Simulation summary

crystal & space group & method & result \\
\hline
La$_{3}$Sc$_{3}$Tl$_{2}$C$_{2}$ & P$\bar{4}$m2, no. 115 & PBEsol & unit cell volume (Z = 1) 226.5 Å³ \\
Mg$_{3}$PBr$_{3}$ & Pm, no. 6 & vdW-DF2 & unit cell volume 217.1 Å³; number of atoms in the cell 7 \\
BaSrSnS$_{4}$ & I4mm, no. 107 & r2SCAN & unit cell volume 378.8 Å³; number of formula units Z 2 \\
MnTi3O8 & C2/m & HSE06 & unit cell volume (48 atoms) 590.4 Å³ \\
α-Ti & P6$_{3}$/mmc, no. 194 & PBEsol & cell volume V (2 atoms) 33.44 Å³; volume per atom 16.72 Å³ \\
Zr$_{3}$Mn$_{2}$Ge$_{6}$ & Pmmn, no. 59 & PBE & unit cell volume (Z = 2) 376.4 Å³; volume per atom 17.11 Å³ \\
Ta$_{4}$WC$_{5}$ & C2/m, no. 12 & PET-OMAD-S (machine-learned potential) & unit cell volume 216.2 Å³; number of atoms in the cell 20 \\
ScPd$_{2}$Pb & Fm$\bar{3}$m, no. 225 & PBE & unit cell volume 300.5 Å³; number of formula units Z 4 \\
Ir$_{3}$Zn$_{8}$ & C2/m, no. 12 & r2SCAN & unit-cell volume (22 atoms) 299.4 Å³ \\
β-Ca$_{3}$Al$_{2}$N$_{4}$ & - & r2SCAN & unit cell volume (Z = 4) 475.9 Å³; volume per atom 13.22 Å³ \\
Sc$_{2}$S$_{3}$ & Fddd, no. 70 & HSE06 & unit-cell volume 1706 Å³; number of atoms in the cell 80 \\
Zn$_{2}$SSe & Cm, no. 8 & Stillinger-Weber (force field) & unit cell volume (8 atoms) 171.4 Å³ \\